Simulation summary

tetragonal VPdAl2 in P4/mmm; DFT (r2SCAN); mean interband ε2 from 800 to 2500 nm 30
Pt5SiSb in P4/mmm; DFT (r2SCAN); mean interband ε2 from 800 to 2500 nm 32